Task: estimate the r²SCAN+rVV10 result for the 99Ru Mössbauer spectrum of C₁₁H₁₉Cl₂NO₃RuS₂ (space group P1̄, triclinic).
Answer: Ru isomer shift relative to Ru metal -0.50 mm/s, nuclear quadrupole coupling constant of ruthenium 0.50 mm/s, principal EFG component V_zz at the Ru site 6.42 ×10²¹ V/m² and asymmetry parameter η of the Ru EFG tensor 0.92

Task: estimate the r²SCAN+rVV10 result for the 99Ru Mössbauer spectrum of Cs₄Ru₂OCl₁₀ (space group Pbca, orthorhombic).
Answer: Ru isomer shift relative to Ru metal -0.36 mm/s, nuclear quadrupole coupling constant of ruthenium 0.78 mm/s, principal EFG component V_zz at the Ru site 10.0 ×10²¹ V/m² and asymmetry parameter η of the Ru EFG tensor 0.14

Task: estimate the DFT (r2SCAN) result for the 99Ru Mössbauer spectrum of YRu₂SiP (space group I4mm, tetragonal).
Answer: Ru isomer shift relative to Ru metal -0.35 mm/s, nuclear quadrupole coupling constant of ruthenium 0.20 mm/s, principal EFG component V_zz at the Ru site 2.58 ×10²¹ V/m² and asymmetry parameter η of the Ru EFG tensor 0.53

Task: estimate the DFT (r2SCAN) result for the 99Ru Mössbauer spectrum of cubic Laves phase PuRu₂.
Answer: Ru isomer shift relative to Ru metal 0.16 mm/s, nuclear quadrupole coupling constant of ruthenium -0.64 mm/s, principal EFG component V_zz at the Ru site -8.22 ×10²¹ V/m² and asymmetry parameter η of the Ru EFG tensor 0.00

Task: estimate the DFT (r2SCAN) result for the 99Ru Mössbauer spectrum of NbCoRu₂ (space group P4/mmm, tetragonal).
Answer: Ru isomer shift relative to Ru metal 0.05 mm/s

Q: What does DFT (r2SCAN) give for the 99Ru Mössbauer spectrum of Ba6ZnRu2O12 (space group C2/m)?
A: The Ru isomer shift relative to Ru metal is 0.01 mm/s, the nuclear quadrupole coupling constant of ruthenium is -0.25 mm/s, the principal EFG component V_zz at the Ru site is -3.28 ×10²¹ V/m² and the asymmetry parameter η of the Ru EFG tensor is 0.26.

Q: What does DFT (r2SCAN) give for the 99Ru Mössbauer spectrum of MnRuRhSb (space group F-43m)?
A: The Ru isomer shift relative to Ru metal is -0.68 mm/s and the nuclear quadrupole coupling constant of ruthenium is 0.00 mm/s.

Task: estimate the DFT (r2SCAN) result for the 99Ru Mössbauer spectrum of Ac₃RuO₆(BO₃) (space group P6₃, hexagonal).
Answer: Ru isomer shift relative to Ru metal 0.27 mm/s, nuclear quadrupole coupling constant of ruthenium -1.16 mm/s, principal EFG component V_zz at the Ru site -15.0 ×10²¹ V/m² and asymmetry parameter η of the Ru EFG tensor 0.26

Task: estimate the DFT (r2SCAN) result for the 99Ru Mössbauer spectrum of Ni₂Ru₂Ir₅ (space group P1̄, triclinic).
Answer: Ru isomer shift relative to Ru metal -0.08 mm/s, nuclear quadrupole coupling constant of ruthenium 0.18 mm/s, principal EFG component V_zz at the Ru site 2.31 ×10²¹ V/m² and asymmetry parameter η of the Ru EFG tensor 0.10

Q: What does DFT (r2SCAN) give for the 99Ru Mössbauer spectrum of Hf₂RuGa₂ (space group P4/mbm, tetragonal)?
A: The Ru isomer shift relative to Ru metal is -0.35 mm/s, the nuclear quadrupole coupling constant of ruthenium is 0.87 mm/s, the principal EFG component V_zz at the Ru site is 11.2 ×10²¹ V/m² and the asymmetry parameter η of the Ru EFG tensor is 0.00.

Q: What does DFT (r2SCAN) give for the 99Ru Mössbauer spectrum of La8NiRuRh2 (space group P2/m)?
A: The Ru isomer shift relative to Ru metal is 0.42 mm/s, the nuclear quadrupole coupling constant of ruthenium is -0.38 mm/s, the principal EFG component V_zz at the Ru site is -4.89 ×10²¹ V/m² and the asymmetry parameter η of the Ru EFG tensor is 0.94.

Task: estimate the DFT (r2SCAN) result for the 99Ru Mössbauer spectrum of K2NiF4-type Ba2RuO4 (space group I4/mmm).
Answer: Ru isomer shift relative to Ru metal -0.36 mm/s, nuclear quadrupole coupling constant of ruthenium -0.47 mm/s, principal EFG component V_zz at the Ru site -6.10 ×10²¹ V/m² and asymmetry parameter η of the Ru EFG tensor 0.00

Q: What does DFT (r2SCAN) give for the 99Ru Mössbauer spectrum of RuRhPt2 (space group R3m)?
A: The Ru isomer shift relative to Ru metal is -0.10 mm/s, the nuclear quadrupole coupling constant of ruthenium is 0.17 mm/s, the principal EFG component V_zz at the Ru site is 2.21 ×10²¹ V/m² and the asymmetry parameter η of the Ru EFG tensor is 0.00.

Q: What does DFT (r2SCAN) give for the 99Ru Mössbauer spectrum of TiCoRuGa (space group F4̄3m, cubic)?
A: The Ru isomer shift relative to Ru metal is -0.28 mm/s and the nuclear quadrupole coupling constant of ruthenium is 0.00 mm/s.